Simulation summary

| compound | space group | functional | elastic stiffness constant C<sub>11</sub> [GPa] | elastic stiffness constant C<sub>12</sub> [GPa] | elastic stiffness constant C<sub>13</sub> [GPa] | elastic stiffness constant C<sub>33</sub> [GPa] | elastic stiffness constant C<sub>44</sub> [GPa] | elastic stiffness constant C<sub>66</sub> [GPa] |
|---|---|---|---|---|---|---|---|---|
| Sc2AgAl | P4/mmm | r2SCAN meta-GGA | 115 | 57.4 | 77.3 | 109 | 68.9 | 61.6 |